First-principles data

We ran r²SCAN on Mn<sub>3</sub>Ga<sub>2</sub>Al<sub>2</sub> in C2/m, #12 and found that its stiffness coefficient c<sub>44</sub> is 84.3 GPa, its stiffness coefficient c<sub>55</sub> is 63.4 GPa, its stiffness coefficient c<sub>66</sub> is 100 GPa, its stiffness coefficient c<sub>15</sub> is -17.7 GPa, its stiffness coefficient c<sub>25</sub> is 11.0 GPa and its stiffness coefficient c<sub>35</sub> is 3.4 GPa.

We ran r²SCAN on Mn<sub>3</sub>Al in I4/mmm, #139 and found that its density of states at the Fermi level is 0.54 per eV per atom.

We ran r2SCAN+rVV10 on La4PdTe3 in Cmmm and found that its interband imaginary permittivity ε″ at 0.5 eV is 37, its interband imaginary permittivity ε″ at 0.75 eV is 23, its interband imaginary permittivity ε″ at 1 eV is 13, its interband imaginary permittivity ε″ at 1.25 eV is 10, its interband imaginary permittivity ε″ at 1.5 eV is 9.1 and its interband imaginary permittivity ε″ at 2 eV is 4.0.

When the Sr<sub>7</sub>Os<sub>4</sub>O<sub>19</sub> (001) surface in C2/m, #12 (Sr termination above O) is calculated with r²SCAN, the work function φ is 2.49 eV.